DFT results

Crystal; Symmetry; Method; Remark; Result
tetragonal Y2Ni3RhGe4; P-4m2, No. 115; r²SCAN; -; magnetic moment per formula unit 0.00 μB
KNaTiO3; C2/c; r²SCAN; -; magnetic moment per formula unit 0.00 μB
monoclinic Co2ZnB; C2/m, No. 12; r²SCAN+rVV10; -; total magnetic moment 0.00 μB per formula unit
CsAgCl2; Pna21; r²SCAN; -; magnetic moment per formula unit 0.00 μB
tetragonal CeMgSbN; P4/nmm, No. 129; r²SCAN+rVV10; -; magnetic moment 0.00 μB/formula unit
orthorhombic LaCrAl4; Pmma, No. 51; PBE; -; magnetic moment 2.36 μB per formula unit
tetragonal Cs3MnO4; I-42m, No. 121; r²SCAN; -; magnetic moment per formula unit 2.0 μB
trigonal K2Na(BF4)3; P-3c1, No. 165; r²SCAN+rVV10; -; total magnetic moment 0.00 μB per formula unit
cubic CsTl3Cl4; Im-3m, No. 229; r²SCAN+rVV10; -; net magnetic moment per formula unit 0.00 μB
tetragonal NbNi5Ga4; P4/nmm, No. 129; r²SCAN; -; total spin moment per formula unit 0.00 μB
triclinic Al2Ge3N4; P1, No. 1; r²SCAN; -; total magnetic moment 0.00 μB per formula unit
Fe2Co3Al; C2/m; r²SCAN; another spin order may be lower; total spin moment per formula unit 10.35 μB
rhombohedral CrZr15O6N18; R3, No. 146; r²SCAN; -; net moment 0.00 μB/formula unit
ZrWFe2; P4/mmm; PBEsol; another spin order may be lower; magnetic moment per formula unit 1.77 μB
tetragonal Ti2VCN2; I4/mmm, No. 139; r²SCAN; -; total spin moment 0.00 μB per formula unit
monoclinic Li2Ca3Zn2P4; C2/m, No. 12; r²SCAN+rVV10; -; magnetic moment 0.00 μB/formula unit
tetragonal BaSnP; P4/nmm, No. 129; r²SCAN; -; net magnetic moment per formula unit 0.00 μB
orthorhombic Sc3Hf2Sb3; Pnma, No. 62; r²SCAN+rVV10; -; net magnetic moment 0.00 μB/formula unit
monoclinic Cs2Nb2B2O9; Cm, No. 8; r²SCAN; -; net magnetic moment per formula unit 0.00 μB
orthorhombic SrCaMn4Ge4; Cmmm, No. 65; optB88-vdW; another spin order may be lower; net moment 11.89 μB per formula unit
rhombohedral CuTiSe2; R3m, No. 160; optB86b-vdW; -; total magnetic moment 0.00 μB/formula unit
cubic Rb2KScCl6; Fm-3m, No. 225; r²SCAN+rVV10; -; magnetic moment 0.00 μB per formula unit
CeBC3; Pbam; PBE; -; magnetic moment per formula unit 0.56 μB
trigonal Hf4VS8Te2; P3m1, No. 156; rVV10; another spin order may be lower; net moment per formula unit 1.17 μB